Computed values

[r²SCAN] diamond cubic Si in Fd-3m, Ge on Si's site next to a vacancy of Si (remark: the host may rearrange around Ge_Si–v_Si(-2); the host may rearrange around v_Si(-2)): E_bind for Ge_{Si}⁰ + v_{Si}²⁻ -> (Ge_{Si}–v_{Si})²⁻ (energy cost of separating the pair) = 0.18 eV